First-principles data

hexagonal Sc₃Ge (#194) was studied in r²SCAN, where its net magnetization equals 0.59 μ_B/atom.